Calculated properties

r2SCAN+rVV10 run on monoclinic K₃Ca₂NpSe₆ (space group C2/m, no. 12), 237Np Mössbauer parameters finished: isomer shift against NpAl2 (Np) = -13 mm/s
r²SCAN run on trigonal PbNpOsO₆ (space group P3̄1c, no. 163), 237Np Mössbauer parameters finished: isomer shift against NpAl2 (Np) = -32 mm/s
r²SCAN run on hexagonal NpAuGa (space group P6₃/mmc, no. 194), 237Np Mössbauer parameters finished: isomer shift against NpAl2 (Np) = 14 mm/s
r²SCAN run on monoclinic AcNpO₄ (space group C2/c, no. 15), 237Np Mössbauer parameters finished: isomer shift against NpAl2 (Np) = -28 mm/s